CoSb<sub>2</sub>O<sub>4</sub> [P4<sub>2</sub>/m, tetragonal] was studied in r2SCAN+U, where its bulk over shear modulus equals 3.03, its longitudinal sound speed equals 3.87 km/s, its transverse sound speed equals 1.85 km/s, its mean sound speed equals 2.08 km/s, its Debye temperature equals 249 K and its minimum lattice thermal conductivity equals 0.68 W/(m K).
Within r2SCAN+rVV10, In<sub>17</sub>As<sub>21</sub>Te<sub>9</sub>Se<sub>53</sub> glass (remark: a learned potential made the glass; this method failed its lab check; its conductivities tend to be low) is found to have a Allen-Feldman thermal conductivity (100 K) of 0.148 W/(m K), a Allen-Feldman thermal conductivity (150 K) of 0.157 W/(m K), a Allen-Feldman thermal conductivity (200 K) of 0.161 W/(m K), a Allen-Feldman thermal conductivity (250 K) of 0.162 W/(m K), a Allen-Feldman thermal conductivity (400 K) of 0.165 W/(m K) and a Allen-Feldman thermal conductivity (500 K) of 0.165 W/(m K).
UNiBaS<sub>4</sub> [P-1, triclinic] was studied in r2SCAN, where its site moments (Ni) equals 1.11 μB and its site moments (U) equals -1.67 μB.
LaRuGe3 [I4mm] was studied in r2SCAN, where its root mean square Fermi speed equals 0.55 ×10⁶ m/s, its coupling weighted logarithmic mean phonon energy equals 15 meV, its coupling weighted root mean square phonon energy equals 18 meV, its lambda times mean square phonon energy equals 110 meV², its phonon energy below which half of lambda lies equals 15 meV and its highest phonon energy equals 36 meV.
Sr5Ca2Sn3N2 [Cmmm] was studied in r2SCAN, where its reflectance (450 nm) equals 39 %, its reflectance (550 nm) equals 40 %, its reflectance (633 nm) equals 37 % and its reflectance (650 nm) equals 37 %.
Ga<sub>3</sub>ZnSc<sub>4</sub> [R-3m, rhombohedral] was studied in r2SCAN, where its states at the Fermi level per eV per atom of its element (Sc 3d) equals 0.72, its states at the Fermi level per eV per atom of its element (Zn 3d) equals 0.010, its states at the Fermi level per eV per atom of its element (Ga 4s) equals 0.022 and its states at the Fermi level per eV per atom of its element (Ga 4p) equals 0.13.
Pd<sub>4</sub>MgLa<sub>2</sub>Ge<sub>3</sub> [P-4m2, tetragonal] was studied in r2SCAN, where its wavelength (dip in reflectance) equals 400 nm and its reflectance (dip in reflectance) equals 36 %.
LaRu3Ga2 [P6/mmm] was studied in r2SCAN, where its permittivity at 633 nm (ε1) equals -7.0 and its permittivity at 633 nm (ε2) equals 16.